Computed values

crystal	space group	case	functional	remark	result
Au1 I4 K1 O12	C2, #5	Vac_K defect	r²SCAN with HSE06 band edges	further charges may be stable	full width at half maximum of the emission band at 300 K for electron capture at charge 0 0.71 eV
F4 H2 Hf1 K2	Amm2, #38	-	LDA	-	effective mass of electrons 0.99 m0